crystal; symmetry; functional; result
Y₄FeAs₄O; P2₁/m, #11; r2SCAN+rVV10; "volume of the unit cell 435.6 Å³; number of atoms in the cell 20; volume per atom 21.78 Å³"
GdMnRuSn2; I-4m2; DFT (PBEsol); "volume of the unit cell (Z = 2) 205.4 Å³; volume per atom 20.54 Å³"
Cs₂SiCl₂F₄; I4/mmm, #139; vdW-DF-C09; "volume of the unit cell 365.8 Å³; number of atoms in the cell 18"
VPb₃; Pm3̄n, #223; r2SCAN+rVV10; volume of the unit cell (Z = 2) 211.7 Å³
wurtzite-derived Mg₂PN₃; -; PBEsol+D3(BJ); "volume of the unit cell 258.7 Å³; number of formula units Z 4; volume per atom 10.78 Å³"
NbSe₂; P6₃/mmc, #194; PBE+D3(BJ); volume of the unit cell (Z = 2) 122.8 Å³
BaAu; Pnma, #62; r2SCAN meta-GGA; "volume of the unit cell (Z = 4) 267.9 Å³; volume per atom 33.49 Å³"
LaNi₂P₂; I4/mmm, #139; r2SCAN meta-GGA; volume of the unit cell (Z = 2) 160.2 Å³
Tl₅Br₄I; C2/m, #12; AM05; "volume of the unit cell 771.2 Å³; number of formula units Z 2; volume per atom 38.56 Å³"
CeMgPN; R-3m; r2SCAN meta-GGA; "volume of the unit cell (hexagonal axes) 443.5 Å³; number of formula units Z 6"
W2SiC; Pmm2; r2SCAN meta-GGA; volume of the unit cell (Z = 1) 52.31 Å³
fluorite-type FeSi₂; -; WC; "volume of the unit cell 154.4 Å³; number of atoms in the cell 12"
NiSi₂; Fm3̄m, #225; optB88-vdW; volume of the unit cell (12 atoms) 163.1 Å³
BiAsS₃; P2₁2₁2₁, #19; r2SCAN+rVV10; "volume of the unit cell 486.4 Å³; number of atoms in the cell 20"
Cu2ZnTcO6; P-1; r2SCAN meta-GGA; "volume of the unit cell 215.4 Å³; number of formula units Z 2; volume per atom 10.77 Å³"
InGaPAs; R3m, #160; PET-OMAD-S (machine-learned potential); "volume of the unit cell (hexagonal axes) 288.9 Å³; number of atoms in the cell 12"
Sr2RhPd3Sn4; P-4m2; r2SCAN meta-GGA; "volume of the unit cell 229.4 Å³; number of atoms in the cell 10"
Y₆ZnSe₅; C2/m, #12; DFT (PBEsol); volume of the unit cell (Z = 2) 558.5 Å³
NiCuAl₂; P3m1, #156; HSE12+SOC; "volume of the unit cell 53.45 Å³; number of atoms in the cell 4; volume per atom 13.36 Å³"
MgCd₄O₅; I4/m, #87; r2SCAN meta-GGA; "volume of the unit cell 247.4 Å³; number of formula units Z 2"
MgZnSe₂; R3̄m, #166; DFT (PBEsol); "volume of the unit cell (hexagonal axes) 231.7 Å³; number of formula units Z 3"
Pt₂CoNiAl₄; P4/mmm, #123; PET-OMat-S (machine-learned potential); volume of the unit cell (8 atoms) 107.0 Å³
Ra₂ZnBi₂; Ibam, #72; r2SCAN+rVV10; volume of the unit cell (Z = 4) 796.8 Å³
ZrMnCoSn; F-43m; DFT (PBEsol); "volume of the unit cell 237.1 Å³; number of atoms in the cell 16"
Rb₂CuCl₄; Cmce, #64; r2SCAN+D3; "volume of the unit cell 775.6 Å³; number of formula units Z 4; volume per atom 27.70 Å³"
Sc₂BAlN₄; P4/mmm, #123; PET-OMAD-S (machine-learned potential); volume of the unit cell (Z = 1) 76.48 Å³
C15 HfCo₂; Fd3̄m, #227; HSEsol; "volume of the unit cell 342.5 Å³; number of formula units Z 8"
MoNb₂CN₂; I4/mmm, #139; PET-MAD-S 1.6 (machine-learned potential); "volume of the unit cell 130.5 Å³; number of formula units Z 2"
KH₂PO₃Se; Cm, #8; SevenNet-l3i5+D3(BJ) (machine-learned potential); "volume of the unit cell 237.7 Å³; number of atoms in the cell 16"
NbCr₄Mo₂; R3̄m, #166; MACE-MPA-0 (machine-learned potential); "volume of the unit cell (hexagonal axes) 293.2 Å³; number of formula units Z 3"
Zr₂Ga₃Al₃; Pmmm, #47; r2SCAN meta-GGA; volume of the unit cell (8 atoms) 135.8 Å³
Ru₃Co₂Ni; Cmmm, #65; DFT (PBEsol); "volume of the unit cell 141.8 Å³; number of atoms in the cell 12"